DFT results

| Crystal | Space group | System | Method | Remark | Result |
|---|---|---|---|---|---|
| Y2NiZn2 | No. 12 | - | r2SCAN | - | mean Bader effective charge QB of Y 1.55 e; mean Bader effective charge QB of Ni -1.21 e; mean Bader effective charge QB of Zn -0.94 e |
| Mg2VNi3Bi3 | No. 9 | - | r2SCAN | - | calculated smallest valence-to-conduction band separation at the same k-point 0.21 eV; calculated SOC-corrected band gap 0.09 eV |
| perovskite DyMnO3 | - | - | r2SCAN+U shifted to the HSE06 gap | 4f levels left out | calculated absorption onset energy minus bandgap 0.77 eV; energy at which direct absorption first reaches 10 per micrometre 2.95 eV; optical absorption coefficient for vertical transitions at a wavelength of 589 nm 0.018 per μm; ideal solar cell efficiency η (thickness L = 0.5 μm, direct absorption) 6.6 % |
| TiSn(PO4)2 | P21/m | at 600 K | r2SCAN | - | frequency at 50% cumulative lattice thermal conductivity for 100 nm grains 76 1/cm; frequency at 90% cumulative lattice thermal conductivity for 100 nm grains 423 1/cm |
| Fe3PtMn2 | No. 65 | on the lattice of Fe3PtPd2 | r2SCAN | - | D(E) averaged from about 0.2 eV below to about 0.2 eV above EF 0.660 states/eV per atom; spin polarization ratio near the Fermi energy -61.21 %; largest local spin magnetic moment μ_spin 3.743 μ_B |
| Pb2CdTe3 | Immm | (001) surface, 19.9 Å film | WC | - | calculated Eg^dir 0.229 eV |
| Ho6Mn23 | No. 225 | - | r2SCAN | - | μ_Ho (excl. 4f moments) 0.13 μ_B |
| Sr3Ir2Zn3 | No. 63 | - | r2SCAN | - | DOS at EF 0.31 per eV per atom |
| NaLi3SiO4 | No. 88 | Al-for-Si substitution | r2SCAN with HSE06 band edges | further charges may be stable | (0/-) defect level above the top of the valence band 2.35 eV; (0/-) defect level below the bottom of the conduction band 4.12 eV |
| Ba2AuIn | No. 11 | - | r2SCAN | - | absorption cross section per particle volume (C_abs/V) for a small sphere immersed in water, 400 to 700 nm 30 μm²/μm³; absorption cross section per particle volume (C_abs/V) for a small sphere immersed in water, 700 to 1350 nm 7.9 μm²/μm³ |
| CoPdFe | No. 44 | - | EAM (force field) | - | bulk elastic modulus 172 GPa |
| Sr2MgUO6 | P21/c | (11-3) surface | r2SCAN | - | surface formation energy 1.13 J/m2 |
| RbSbBrF3 | No. 2 | - | r2SCAN | - | square root of the per-axis mean-square displacement (MSD) of Rb at 0 K 0.056 angstrom; square root of the per-axis mean-square displacement (MSD) of Sb at 0 K 0.044 angstrom; square root of the per-axis mean-square displacement (MSD) of Br at 0 K 0.060 angstrom; square root of the per-axis mean-square displacement (MSD) of F at 0 K 0.074 angstrom |
| NaIrH2Cl8 | No. 12 | - | r2SCAN+rVV10 | - | H quadrupolar coupling magnitude 0.156 MHz; highest pure quadrupole resonance frequency of hydrogen 0.118 MHz |
| CsSbO2 | No. 15 | - | r2SCAN | - | frequency of the strongest IR mode 277 1/cm; absolute infrared intensity of the most intense band 1147 km/mol; IR intensity summed over all modes 2037 km/mol; maximum polar-mode LO frequency ωLO 654 1/cm |
| Au3Zn | No. 139 | - | r2SCAN | metallic, and in good metals electrons carry most of the heat | ratio of bulk modulus to shear modulus 5.04; longitudinal sound velocity vL 3.36 km/s; transverse acoustic velocity 1.33 km/s; Debye sound velocity vD 1.51 km/s; TD 176 K; minimum lattice thermal conductivity 0.51 W/(m K) |
| La3Cu4Al3In | No. 160 | - | PBEsol | - | mass density 6.381 g/cm3; ⟨dNN⟩ 2.599 angstrom; unit cell dimension a 10.75 angstrom; unit-cell edge length c 6.766 angstrom; average distance from Al to its 4 nearest neighbors 2.509 angstrom; average distance from In to its 4 nearest neighbors 2.667 angstrom |
| In3GaPAs3 | No. 156 | (11-20) surface plane, 10.5 Å film | r2SCAN+D4 | - | surface EA 3.94 eV |
| SrLa2ZnO5 | No. 140 | - | PBEsol | - | relative permittivity εr (electronic contribution, averaged over directions) 4.781; orientationally averaged refractive index in the long-wavelength limit 2.187; ne − no -0.053 |
| Er5Si4 | No. 14 | - | r2SCAN | - | net non-4f magnetic moment 0.32 μB per formula unit; non-4f contribution to the magnetisation 0.019 T; degree of spin polarisation at the Fermi energy in per cent (4f moments omitted) 18 |
| KBaBiO4 | No. 107 | - | AFQMC on the volume (against r2SCAN) | - | volume correction ΔV/V from AFQMC -0.8 % |
| Rb2TcBr2I4 | C2/m | (001) surface, 6.3 Å film | r2SCAN | - | ⟨dNN⟩ 2.830 angstrom; slab thickness d between the centres of the outermost atoms 3.272 angstrom; shortest interatomic distance 2.507 angstrom |
| Mn3TeO8 | No. 3 | neutral vacancy on the O sublattice (site 3 of 4), 24-atom cell | r2SCAN | - | average nearest-neighbor outward relaxation at the defect site 0.018 angstrom; maximum change in position of a host atom 0.172 angstrom |
| CoNiZnSn | No. 216 | - | MVS | - | total magnetic moment per atom 0.31 μB/atom |
| Hf3Mo6C8 | No. 162 | (11-22) surface plane | the study of adsorption in HSE06 (starting from r2SCAN's structures) | - | H adsorption energy (HSE06) -0.38 eV; N adsorption energy (HSE06) -0.49 eV; ΔΔE_ads(H − N) from HSE06 hybrid DFT 0.11 eV |
| Se0.78Sb0.22 glass | - | - | r2SCAN+rVV10 | - | ρ 4.80 g/cm3 |
| PtCuAl6 | No. 47 | Au-for-Pt substitution, 25% Au | HSE06 | doubtful: the k-mesh, or the interpolation on it, may be too coarse | D(E) averaged from about 0.4 eV below to about 0.4 eV above EF 0.306 states/eV per atom |
| Ga2AlAs2Sb | No. 156 | - | M06-SX | - | calculated Eg 0.43 eV |
| Rh4Ga21 | No. 64 | - | r2SCAN | - | E_f -0.31 eV atom⁻¹ |
| IrRh | No. 59 | - | HSE06 | - | D(E) averaged from about 0.2 eV below to about 0.2 eV above EF 0.819 states/eV per atom |
| AlSnGe2C3N | No. 6 | - | LDA | - | calculated Eg 1.24 eV |
| Cs3Ta2Ni3S8 | No. 5 | - | r2SCAN+rVV10 | - | mean Bader effective charge QB of Cs 0.82 e; mean Bader effective charge QB of Ni 0.49 e; mean Bader effective charge QB of Ta 1.90 e; mean Bader effective charge QB of S -0.97 e |